formula, space group, theory, bulk modulus [GPa]
CoB (cobalt monoboride), I4_1/amd, r2SCAN, 309
Cs4IrO4, C2/m, r2SCAN, 27
AsCs2Rb, Fm-3m, vdW-DF3-opt1, 14
BiPd5, C2/m, r2SCAN, 155
B6RuW2, Cmcm, r2SCAN, 318
CaRh2P2, I4/mmm, r2SCAN, 146
CaIrSn5, P4/mmm, r2SCAN, 70
Nb7Ru, I4/mmm, PBEsol, 203
C24H20BNa (NaBPh4), I-42m, r2SCAN+rVV10, 12
Cs2S3 (dicesium trisulfide), Cmc2_1, r2SCAN, 13
alpha-LiFeO2-type lithium indium oxide, -, r2SCAN, 108
Cr3O8Zn3, R-3m, r2SCAN+U, 192